Simulation summary

Lu6Ni2Ga in Immm
functional: r2SCAN
energy above hull (E_hull): 0.0 meV atom⁻¹
cohesive energy per atom: 4.63 eV per atom
DOS at EF: 0.70 per eV per atom
bare Sommerfeld coefficient: 14.76 mJ/(mol K²)
ρ_calc: 10.2 g/cm3

Fe4TmGe2 in P4_2/mnm
functional: r2SCAN
energy above hull (E_hull): 61 meV atom⁻¹
DOS at EF: 0.49 per eV per atom
bare Sommerfeld coefficient: 8.12 mJ/(mol K²)
ρ_calc: 8.55 g/cm3
net magnetic moment excluding 4f moments: 9.82 μB per formula unit

Cu2Y5 in C2/c
functional: r2SCAN
energy above hull (E_hull): 18 meV atom⁻¹
cohesive energy per atom: 4.18 eV per atom
DOS at EF: 0.85 per eV per atom
bare Sommerfeld coefficient: 14.14 mJ/(mol K²)
ρ_calc: 5.09 g/cm3

Sr6Ca2CuCo7O24 in P1
functional: r²SCAN+U
energy above hull (E_hull): 94 meV atom⁻¹
DOS at EF: 0.22 per eV per atom
bare Sommerfeld coefficient: 20.4 mJ/(mol K²)
ρ_calc: 5.47 g/cm3